Calculated properties

With PBEsol, we obtain for Ge1 O4 Zr1 in #115 a cell volume V of 63.89 Å³ and a number of atoms in the cell of 6.
With r2SCAN+U+rVV10, we obtain for the vanadium molybdenum oxide V₃MoO₆ in #146 a cell volume V (hexagonal axes, 30 atoms) of 315.6 Å³.
Calculations on the Mg-Ti-Ir-Zn compound MgTiIrZn in #216 with PBEsol yield a cell volume V (Z = 4) of 238.3 Å³.
Calculations on TaTiHf3NbSi4 in Pm with PET-OMat-S (machine-learned potential) yield a cell volume V (10 atoms) of 168.9 Å³.
With r2SCAN, we obtain for the La-Y-Bi compound LaYBi₂ in #12 a cell volume V of 273.8 Å³ and a number of formula units Z of 2.
Calculations on Ag2InGaTe4 in Aem2 with PBE yield a cell volume V (32 atoms) of 1073 Å³.
With PET-OMAD-S (machine-learned potential), we obtain for the thallium gallium aluminum phosphide TlGaAlP₃ in #44 a cell volume V (12 atoms) of 268.2 Å³ and a volume per atom of 22.35 Å³.
With PET-MAD-S 1.6 (machine-learned potential), we obtain for Ca8Ni3Pt in Pm a cell volume V of 354.5 Å³ and a number of formula units Z of 1.